{"formula": "monoclinic Ge2SnC2", "sg": "C2/m", "xc": "r2SCAN", "cell volume V [Å³]": 297.2, "number of formula units Z": 4}
{"formula": "rhombohedral molybdenum(IV) sulfide", "sg": "R-3m", "xc": "r²SCAN+rVV10", "volume of the unit cell (hexagonal axes, 18 atoms) [Å³]": 341.3}
{"formula": "In2S3", "sg": "R-3c", "xc": "LDA", "volume of the unit cell (hexagonal axes) [Å³]": 646.4, "number of formula units Z": 6}
{"formula": "hexagonal La10Sn3P3", "sg": "P-62m", "xc": "r2SCAN", "unit cell volume [Å³]": 493.8, "number of atoms in the cell": 16}
{"formula": "orthorhombic V2MnO3F3", "sg": "Pmn21", "xc": "PBE+U", "unit cell volume [Å³]": 211.9, "number of atoms in the cell": 18}
{"formula": "tetragonal YPt2Ge2", "sg": "P4/nmm", "xc": "r2SCAN", "cell volume [Å³]": 184.5, "number of atoms in the cell": 10}
{"formula": "monoclinic Ga3Al3Sb2P4", "sg": "Cm", "xc": "PBEsol", "cell volume V [Å³]": 547.4, "number of atoms in the cell": 24, "volume per atom [Å³]": 22.81}
{"formula": "orthorhombic Tm3AsSe2", "sg": "Immm", "xc": "r2SCAN", "unit-cell volume (12 atoms) [Å³]": 274.0}
{"formula": "orthorhombic LuSCl", "sg": "Pmmn", "xc": "r²SCAN+rVV10", "cell volume V (Z = 2) [Å³]": 150.5, "volume per atom [Å³]": 25.08}
{"formula": "rhombohedral Zr5Al2B3", "sg": "R-3m", "xc": "PET-OMat-S (machine-learned potential)", "unit-cell volume (hexagonal axes, 30 atoms) [Å³]": 536.5, "volume per atom [Å³]": 17.88}
{"formula": "rhombohedral Al4C3", "sg": "R-3m", "xc": "LDA", "conventional cell volume (hexagonal axes) [Å³]": 236.7, "number of formula units Z": 3}
{"formula": "rhombohedral HfRu2Ir2Ga2Al", "sg": "R3m", "xc": "r²SCAN+rVV10", "unit-cell volume (hexagonal axes) [Å³]": 342.2, "number of formula units Z": 3, "volume per atom [Å³]": 14.26}